Compound	Symmetry	Theory	Density [g/cm³]	Decomposition energy ΔE_d (compound minus competing phases) [meV/atom]
NiCoSnO5	P-1	r2SCAN+U+rVV10	6.56	72